orthorhombic SnSi₃O₈ (Immm, No. 71)
functional: PET-OMAD-S (machine-learned potential)
volume of the conventional unit cell: 214.3 Å³
number of formula units Z: 2

SnHfGe2O7 (C2)
functional: optPBE-vdW
volume of the conventional unit cell (Z = 2): 309.4 Å³

Cd2SnGeO6 (R3)
functional: PBE
volume of the conventional unit cell (hexagonal axes): 353.1 Å³
number of formula units Z: 3

monoclinic Zn₂HfCl₈ (C2/m, No. 12)
functional: r2SCAN+rVV10
volume of the conventional unit cell (22 atoms): 574.4 Å³

orthorhombic Ra₃SrS₄ (Cmmm, No. 65)
functional: r2SCAN+rVV10
volume of the conventional unit cell: 537.4 Å³
number of atoms in the cell: 16

alpha-Fe2O3 (R-3c)
functional: rev-vdW-DF2
volume of the conventional unit cell (hexagonal axes): 294.3 Å³
number of atoms in the cell: 30
volume per atom: 9.810 Å³

CuSc6Hf2N9 (R-3m)
functional: r2SCAN
volume of the conventional unit cell (hexagonal axes, Z = 3): 641.0 Å³
volume per atom: 11.87 Å³

pyrite-type ZnS₂
functional: r2SCAN
volume of the conventional unit cell: 210.6 Å³
number of formula units Z: 4

antiperovskite Mn₃GaC
functional: PBEsol
volume of the conventional unit cell: 53.25 Å³
number of atoms in the cell: 5
volume per atom: 10.65 Å³

monoclinic Ge₂STe (Cm, No. 8)
functional: WC
volume of the conventional unit cell (8 atoms): 181.9 Å³
volume per atom: 22.73 Å³

SrPdBr6 (R-3)
functional: SevenNet-l3i5 (machine-learned potential)
volume of the conventional unit cell (hexagonal axes, 24 atoms): 755.9 Å³

tetragonal BaGeP₂ (I4̄2d, No. 122)
functional: r2SCAN
volume of the conventional unit cell: 415.8 Å³
number of atoms in the cell: 16
volume per atom: 25.99 Å³

monoclinic ZrNbMo₄S₁₂ (Cm, No. 8)
functional: r2SCAN+rVV10
volume of the conventional unit cell (Z = 2): 676.0 Å³

LaPdAu (Pnma)
functional: r2SCAN
volume of the conventional unit cell (12 atoms): 270.1 Å³
volume per atom: 22.51 Å³

cubic Ti₃Ge (Pm3̄m, No. 221)
functional: r2SCAN+rVV10
volume of the conventional unit cell: 63.32 Å³
number of formula units Z: 1

VSiO3 (C2/c)
functional: r2SCAN+U
volume of the conventional unit cell (Z = 8): 421.2 Å³

rhombohedral BaCaF₄ (R3̄m, No. 166)
functional: PBE
volume of the conventional unit cell (hexagonal axes): 304.2 Å³
number of atoms in the cell: 18

ZrP2 (Pnma)
functional: r2SCAN
volume of the conventional unit cell: 202.1 Å³
number of atoms in the cell: 12
volume per atom: 16.84 Å³

hexagonal LiGeP (P6₃mc, No. 186)
functional: r2SCAN
volume of the conventional unit cell: 112.0 Å³
number of formula units Z: 2

tetragonal Nb₇Au (P4/mmm, No. 123)
functional: HSE06
volume of the conventional unit cell (Z = 1): 141.8 Å³
volume per atom: 17.73 Å³

In2CH2 (P-3m1)
functional: HSE06
volume of the conventional unit cell: 88.11 Å³
number of formula units Z: 1
volume per atom: 17.62 Å³

Li2ZnSiSe4 (I-42m)
functional: r2SCAN+rVV10
volume of the conventional unit cell: 352.8 Å³
number of atoms in the cell: 16
volume per atom: 22.05 Å³

orthorhombic BaMn₂O₄(O₂)₂ (Fddd, No. 70)
functional: r2SCAN
volume of the conventional unit cell (Z = 8): 1182 Å³
volume per atom: 13.43 Å³

monoclinic Sc₄YN₅ (C2/m, No. 12)
functional: r2SCAN
volume of the conventional unit cell (20 atoms): 241.1 Å³
volume per atom: 12.06 Å³

tetragonal K₂LiScI₂Br₄ (I4/m, No. 87)
functional: r2SCAN+rVV10
volume of the conventional unit cell: 623.1 Å³
number of formula units Z: 2

orthorhombic HfPtZn₂ (Cmcm, No. 63)
functional: r2SCAN
volume of the conventional unit cell (Z = 4): 261.3 Å³

tetragonal AuAlSiO₄ (I4̄, No. 82)
functional: SevenNet-0+D3(BJ) (machine-learned potential)
volume of the conventional unit cell (14 atoms): 196.1 Å³

rhombohedral Co₇NiSi₈ (R3, No. 146)
functional: PBEsol
volume of the conventional unit cell (hexagonal axes, 48 atoms): 509.0 Å³

monoclinic La₂OsRhSi₄ (Pm, No. 6)
functional: r2SCAN
volume of the conventional unit cell: 152.7 Å³
number of atoms in the cell: 8

VInF3 (Pm-3m)
functional: r2SCAN
volume of the conventional unit cell: 72.97 Å³
number of formula units Z: 1
volume per atom: 14.59 Å³

rhombohedral CoNi₃P₈ (R3̄, No. 148)
functional: r2SCAN
volume of the conventional unit cell (hexagonal axes, 36 atoms): 480.6 Å³

orthorhombic Cu₂Zn₃ (Fdd2, No. 43)
functional: PET-OMat-S (machine-learned potential)
volume of the conventional unit cell: 534.1 Å³
number of formula units Z: 8
volume per atom: 13.35 Å³